Simulation summary

Formula, Space group, Theory, Density ρ [g/cm3], ΔE vs. competing phases [meV/atom], E_coh [eV atom⁻¹]
LiAlSi₂N₄, "I4̄, No. 82", DFT (r2SCAN), 3.16, 35, 5.57
GdGaF₆, "R3̄, No. 148", DFT (r2SCAN), 4.67, 56, 5.12